{"compound": "Ba2Ir2Sn", "space_group": "C2/c", "method": "DFT (r2SCAN)", "elastic constant C11 [GPa]": 112, "elastic constant C12 [GPa]": 49.2, "elastic constant C13 [GPa]": 57.7, "elastic constant C22 [GPa]": 81.9, "elastic constant C23 [GPa]": 50.0, "elastic constant C33 [GPa]": 111}
{"compound": "Ca3Pd2Ge4", "space_group": "C2/m", "method": "DFT (r2SCAN)", "ε_2^inter(3 eV)": 11, "ε_2^inter(5 eV)": 6.0}
{"compound": "Eu4 F1 Na5 O16 Si4", "space_group": "I-4, No. 82", "method": "DFT (r2SCAN)", "high-frequency edge of the phonon DOS [cm^-1]": 1025, "zone-center wavenumber ν_LO of the highest longitudinal mode [cm^-1]": 1025, "first moment of the normalized phonon density of states [cm^-1]": 371, "Debye temperature Θ_D based on the mean phonon frequency ⟨ω⟩ [K]": 712, "largest gap in the phonon spectrum [cm^-1]": 285, "phonon zero-point energy E_ZP [meV/atom]": 69.0}
{"compound": "Fe5 Mn1 Ni1", "space_group": "R3m, No. 160", "method": "DFT-LDA", "remark": "doubtful", "density of electronic states g(E) within roughly 0.4 eV on either side of the Fermi level [states/eV per atom]": 1.583, "DOS spin polarization near E_F [%]": -18.04, "largest local magnetic moment (spin contribution) [Bohr magnetons]": 2.451}
{"compound": "C10H4Br2N4S4", "space_group": "P21/c, No. 14", "method": "r2SCAN+rVV10", "electron effective mass m_n* (density of states) [mₑ]": 2.8, "effective density of states in the conduction band at 300 K [cm⁻³]": 1.2e+20, "E_CB2 − E_CB1 [eV]": 0.35, "hole effective mass [mₑ]": 1.4, "hole DOS mass m_dh [mₑ]": 2.5, "300 K effective density of valence-band states N_V [cm⁻³]": 9.7e+19}
{"compound": "La2RhIr3Ga4", "space_group": "P-4m2", "method": "DFT (r2SCAN)", "mean Bader atomic volume of lanthanum [Å3]": 20.7, "mean Bader atomic volume of rhodium [Å3]": 19.3, "mean Bader atomic volume of iridium [Å3]": 24.5, "mean Bader atomic volume of gallium [Å3]": 13.8}
{"compound": "Bi2 Ni1 Sc4", "space_group": "I4/mcm, No. 140", "method": "DFT (r2SCAN)", "density of states at the Fermi level [per eV per atom]": 0.18}
{"compound": "Sr9In3N2", "space_group": "P-3m1", "method": "DFT (r2SCAN)", "shear elastic modulus [GPa]": 22.9, "Young's modulus (Y) [GPa]": 54.6, "Poisson ratio": 0.19, "density [g/cm^3]": 4.19, "bulk modulus under hydrostatic loading [GPa]": 29.4, "elastic anisotropy index Aᵁ": 0.15}
{"compound": "Al2 Co3 Mn1", "space_group": "P-3m1, No. 164", "method": "PBEsol+SOC", "theoretical bandgap [eV]": 0.00}
{"compound": "Co1 Mn2 O6", "space_group": "C2/m, No. 12", "system": "calculated at 600 K", "method": "r2SCAN+U+rVV10", "median velocity of phonons carrying heat along the best-conducting direction [km/s]": 4.5, "median relaxation time τ of the heat carriers in the direction of maximum thermal conductivity [ps]": 5.7}
{"compound": "γ-TiAl", "system": "uniaxially strained by -3% along [001]", "method": "DFT-LDA", "min. optical phonon freq. at Γ (imag. as negative) [cm^-1]": 287.7}
{"compound": "ordered Mg0.5Zn0.5Au", "space_group": "I-4m2, No. 119", "method": "DFT (r2SCAN)", "enthalpy of formation [eV/atom]": -0.41}
{"compound": "molybdenite (MoS2)", "space_group": "P63/mmc, No. 194", "method": "hybrid DFT (HSE06)", "theoretical minimum direct energy gap [eV]": 2.12, "theoretical fundamental gap including spin–orbit effects [eV]": 1.44}
{"compound": "silver(111) deposited on tugarinovite-type molybdenum dioxide (100)", "method": "r2SCAN+rVV10", "reversible work per unit area to separate the interface into two free surfaces [J/m^2]": 1.02, "work of adhesion (limited to the metal's work of cohesion) [J/m^2]": 1.02, "contact angle [°]": 100, "interfacial separation [Å]": 2.11}
{"compound": "CsK(SH)2", "space_group": "Pm", "method": "r2SCAN+rVV10", "theoretical bandgap [eV]": 3.53}
{"compound": "O5 Sc2 Ti1", "space_group": "Cmc21, No. 36", "method": "DFT (r2SCAN)", "average Bader charge of Sc [e]": 2.10, "average Bader charge of Ti [e]": 2.34, "average Bader charge of O [e]": -1.31}
{"compound": "Ta5 W1", "space_group": "C2/m, No. 12", "method": "DFT (r2SCAN)", "spectral width of the hyperbolic regime [eV]": 0.00, "average interband ε₂ between 800 and 2500 nm": 27}
{"compound": "Ni2 Pt1 Sc2", "space_group": "P4/mbm, No. 127", "method": "DFT (r2SCAN)", "number of electrons in occupied 3d states per Sc atom": 1.9, "Sc 3d-band center vs. E_F (occupied states) [eV]": -2.55, "number of electrons in occupied 3d states per Ni atom": 8.9, "Ni 3d-band center vs. E_F (occupied states) [eV]": -2.07, "number of electrons in occupied 5d states per Pt atom": 9.1, "Pt 5d-band center vs. E_F (occupied states) [eV]": -3.37}
{"compound": "Cr1 Mn1 Sc1", "space_group": "I212121, No. 24", "method": "DFT (r2SCAN)", "density of states at the Fermi level [per eV per atom]": 0.43}
{"compound": "Bi3 Co1 Zr5", "space_group": "P63/mcm, No. 193", "method": "DFT (r2SCAN)", "remark": "metallic, and in good metals electrons carry most of the heat", "bulk-to-shear modulus ratio": 1.82, "longitudinal speed of sound [km/s]": 4.37, "v_t [km/s]": 2.46, "average sound velocity [km/s]": 2.74, "Debye temperature (Θ_D) [K]": 291, "glass limit of κ_lat [W m⁻¹ K⁻¹]": 0.66}
{"compound": "As1 Te1 Y1(001) surface", "space_group": "Pnma, No. 62", "system": "film thickness 8.0 Å", "method": "DFT (PBEsol)", "mean NN distance [Å]": 2.814, "extent of the slab's atomic coordinates along the surface normal [Å]": 7.348, "shortest nearest-neighbor distance [Å]": 2.595}
{"compound": "Li2CN2", "space_group": "I4/mmm", "system": "Ca on Li's site, in the growth that favours it most", "method": "r2SCAN with HSE06 band edges", "ΔE_f(q = +1) with the Fermi energy at the VBM [eV]": -1.30, "ΔE_f(q = 0) with the Fermi energy at the VBM [eV]": 2.76, "ΔE_f(q = -1) with the Fermi energy at the VBM [eV]": 7.10}
{"compound": "Pd1 S1 Sr1", "space_group": "I41md, No. 109", "method": "PET-OMat-S (machine-learned potential)", "Hill shear modulus [GPa]": 24.86, "modulus of elasticity (Hill average) [GPa]": 66.59, "C11 [GPa]": 104.5, "C12 [GPa]": 42.59, "C13 [GPa]": 53.22, "C33 [GPa]": 117.5}
{"compound": "Ag3 Al2 Cu3", "space_group": "Pmm2, No. 25", "system": "superlattice with 1/1 periodicity", "method": "WC", "theoretical bandgap [eV]": 0.00}
{"compound": "Mn1 Nb4 S8", "space_group": "P63/mmc, No. 194", "method": "DFT (r2SCAN)", "plasma frequency ω_p [eV]": 1.88, "v_F,rms [×10⁵ m/s]": 2.53, "ρλ [×10⁻¹⁶ Ω m²]": 38.6, "minimum plasma energy ħω_p [eV]": 1.23, "highest plasma frequency ω_p in any direction [eV]": 2.14, "ρλ along the most favorable axis [×10⁻¹⁶ Ω m²]": 30.4}
{"compound": "La2 Rh4 Sc1 Si3", "space_group": "P-4m2, No. 115", "method": "DFT (r2SCAN)", "plasma frequency ω_p [eV]": 3.42, "v_F,rms [×10⁵ m/s]": 4.02, "ρλ [×10⁻¹⁶ Ω m²]": 17.5, "minimum plasma energy ħω_p [eV]": 2.91, "highest plasma frequency ω_p in any direction [eV]": 3.65, "ρλ along the most favorable axis [×10⁻¹⁶ Ω m²]": 15.0}
{"compound": "BaCaAg2As2", "space_group": "P-3m1", "system": "(10-11) surface, ending in half a plane of Ca over Ag", "method": "r2SCAN+rVV10", "directionally averaged tensile surface stress [N/m]": 0.3}
{"compound": "cristobalite-type GeO2", "space_group": "P41212, No. 92", "system": "oxygen self-interstitial (O(i))", "method": "DD-RSH-CAM", "charge-state transition level (2+/+) referenced to the VBM [eV]": 2.41, "charge-state transition level (2+/+) under the CBM [eV]": 5.78, "charge-state transition level (+/0) referenced to the VBM [eV]": 3.52, "charge-state transition level (+/0) under the CBM [eV]": 4.67, "charge-state transition level (0/-) referenced to the VBM [eV]": 5.54, "charge-state transition level (0/-) under the CBM [eV]": 2.65}
{"compound": "Ag2 Al1 Mn1 Se4", "space_group": "I-4, No. 82", "method": "r2SCAN+rVV10", "shear elastic modulus [GPa]": 9.6, "Young's modulus (Y) [GPa]": 27.4, "Poisson ratio": 0.42, "density [g/cm^3]": 5.19, "bulk modulus under hydrostatic loading [GPa]": 58.5, "elastic anisotropy index Aᵁ": 1.1}
{"compound": "ZnMn10N8", "space_group": "C2/m", "method": "hybrid DFT (HSE06)", "theoretical bandgap [eV]": 0.00}
{"compound": "La2Zn", "space_group": "Pnma", "method": "DFT (r2SCAN)", "ε_2^inter(0.5 eV)": 93, "ε_2^inter(0.75 eV)": 75, "ε_2^inter(1 eV)": 51, "ε_2^inter(1.25 eV)": 43, "ε_2^inter(1.5 eV)": 36, "ε_2^inter(2 eV)": 26}
{"compound": "Ag1 In1 La2", "space_group": "Fm-3m, No. 225", "method": "DFT (r2SCAN)", "minimum lanthanum–silver bond distance d_min [Å]": 3.38, "minimum lanthanum–indium bond distance d_min [Å]": 3.38}